First-principles data

UHTe in P4/nmm, No. 129
functional: DFT-r2SCAN
calculated VBM–CBM gap: 0.0 eV

wurtzite CdSe in P63mc, at 1.5 GPa
functional: PBE0
calculated VBM–CBM gap: 2.1 eV
observed: CdSe (P63mc) at ambient pressure: band gap 1.73 eV (bulk)

K2SiO3 in C2/m, No. 12
functional: r²SCAN+rVV10
calculated VBM–CBM gap: 4.9 eV

NbWSi4 in P4/mmm, No. 123, fixed VWSi4 cell
functional: DFT-r2SCAN
calculated VBM–CBM gap: 0.0 eV

zinc blende AlP
functional: DFT (LDA)
calculated VBM–CBM gap: 1.5 eV
observed: band gap 2.45 eV (zincblende, 298 K, indirect)

YOCl in R-3m
functional: DD-r²SCANH with spin-orbit coupling
calculated VBM–CBM gap: 7.3 eV

monoclinic Na3YCl6 in P21/c
functional: DFT-HSE06
calculated VBM–CBM gap: 6.7 eV

K4H3Br in Pm-3m, No. 221
functional: DFT-PBEsol
calculated VBM–CBM gap: 3.1 eV